Computed values

Hf3Ge2SiN8 [R3m] was studied in r2SCAN, where its unit cell volume (hexagonal axes, 42 atoms) equals 477.1 Å³ and its volume per atom equals 11.36 Å³.
intermetallic CoNiAgAl₃ [I4/mmm, #139] was studied in PBEsol, where its volume of the conventional unit cell equals 311.0 Å³ and its number of formula units Z equals 4.
Within SOGGA, silver sulphide (Ag₂S) [P2₁2₁2₁, #19] is found to have a unit cell volume of 204.7 Å³ and a number of atoms in the cell of 12.
Within r2SCAN, the vanadium silicide VSi [P2₁3, #198] is found to have a cell volume V of 104.7 Å³, a number of atoms in the cell of 8 and a volume per atom of 13.09 Å³.
WNb2Mo3Co7 [R3m] was studied in PBEsol, where its conventional cell volume (hexagonal axes, 39 atoms) equals 491.1 Å³.
C₁₈H₆Mg₃O₁₂ [R3̄, #148] was studied in r²SCAN+rVV10, where its cell volume (hexagonal axes, 117 atoms) equals 1113 Å³ and its volume per atom equals 9.510 Å³.
WTaGe2Si2 [Amm2] was studied in LDA, where its unit cell volume equals 172.3 Å³, its number of atoms in the cell equals 12 and its volume per atom equals 14.36 Å³.
Within r2SCAN, intermetallic MgRh₂Al₂ [P4/mbm, #127] is found to have a conventional cell volume (Z = 2) of 147.4 Å³ and a volume per atom of 14.74 Å³.
Within r2SCAN, Ca2B6O11 [P21/c] is found to have a unit cell volume (76 atoms) of 738.7 Å³.
titanium mononitride (TiN) was studied in LDA, where its cell volume V equals 72.91 Å³ and its number of atoms in the cell equals 8.
Within PBEsol, ordered Cd₀.₅Mg₀.₅S₀.₅Se₀.₅ [P3m1, #156] is found to have a cell volume of 101.0 Å³, a number of atoms in the cell of 4 and a volume per atom of 25.26 Å³.
Within HSE06, stannite Cu2HgSnSe4 [I-42m] is found to have a unit cell volume (Z = 2) of 398.7 Å³.
the niobium cobalt boride Nb₂CoB₂ [P4/mbm, #127] was studied in r2SCAN, where its volume of the unit cell (Z = 2) equals 113.3 Å³.
Within PET-OMat-S (machine-learned potential), Hf₃Ge₃N₈ [R3, #146] is found to have a unit-cell volume (hexagonal axes, 42 atoms) of 547.0 Å³ and a volume per atom of 13.02 Å³.
Within r2SCAN, intermetallic InGa₃Sn₂ [Cmmm, #65] is found to have a cell volume of 271.1 Å³ and a number of formula units Z of 2.
Within r2SCAN, the nickel indium selenide NiInSe₂ [Cc, #9] is found to have a unit cell volume (16 atoms) of 384.2 Å³ and a volume per atom of 24.01 Å³.
the potassium barium niobium oxide KBa₂NbO₅ [C2, #5] was studied in r2SCAN, where its volume of the unit cell (36 atoms) equals 646.6 Å³.
ZrTiRu₃RhAlSi [R3m, #160] was studied in HSE06, where its volume of the unit cell (hexagonal axes, Z = 3) equals 339.1 Å³.
Within r2SCAN, Cs₂TiAs₂O₈ [Pnma, #62] is found to have a unit cell volume of 1037 Å³ and a number of formula units Z of 4.
Ti2V3S4Se6 [P3m1] was studied in r²SCAN+rVV10, where its volume of the conventional unit cell equals 299.8 Å³ and its number of formula units Z equals 1.
NiAg2CuAl4 [P3m1] was studied in PET-OMat-S (machine-learned potential), where its unit-cell volume equals 122.4 Å³ and its number of formula units Z equals 1.
Within PBEsol, Ag2C2N2TeS [Pmn21] is found to have a conventional cell volume (16 atoms) of 363.6 Å³.
Lu2ZnIn [P4/mmm] was studied in r2SCAN, where its unit cell volume equals 90.33 Å³, its number of atoms in the cell equals 4 and its volume per atom equals 22.58 Å³.
Within PBEsol, Co2Ni2PdAs [Cmcm] is found to have a unit-cell volume of 288.0 Å³ and a number of atoms in the cell of 24.
the rubidium neptunium sulfide RbNpS₂ [P6₃/mmc, #194] was studied in r²SCAN+rVV10, where its volume of the unit cell (8 atoms) equals 229.0 Å³.
Within PBEsol, manganese monoxide (MnO) [Pmc2₁, #26] is found to have a unit cell volume of 48.76 Å³ and a number of atoms in the cell of 4.
Within r²SCAN+D4, (NO2)ClO4 [C2/c] is found to have a volume of the conventional unit cell of 413.4 Å³ and a number of formula units Z of 4.
MgSnSTe [R3m, #160] was studied in SevenNet-l3i5 (machine-learned potential), where its cell volume V (hexagonal axes, 12 atoms) equals 316.2 Å³.
Within r²SCAN+rVV10, the uranium cobalt antimonide U₂CoSb₄ [P4̄m2, #115] is found to have a unit-cell volume (Z = 1) of 172.2 Å³.
Within r2SCAN, the lanthanum copper silicide La₃Cu₄Si₄ [Immm, #71] is found to have a unit-cell volume (Z = 2) of 420.6 Å³ and a volume per atom of 19.12 Å³.
La2ZnSb4 [I-4m2] was studied in r2SCAN, where its unit cell volume equals 405.2 Å³, its number of formula units Z equals 2 and its volume per atom equals 28.94 Å³.
Pt₄SiGe [Cmmm, #65] was studied in r²SCAN+D3(BJ)-ATM, where its unit cell volume equals 191.0 Å³ and its number of formula units Z equals 2.